Crystal & Space group & Functional & Net moment [μB/formula unit] \\
\hline
barium silver antimonide Ba₂AgSb & Fm3̄m, no. 225 & r2SCAN+rVV10 & 0.00 \\
intermetallic Ta₂In & P4/nmm, no. 129 & r2SCAN+rVV10 & 0.00 \\
CuCrF6 & P21/c & r2SCAN+U & 0.00 \\
Heusler Pd₂TiSn & - & HSE06+D3 & 0.00 \\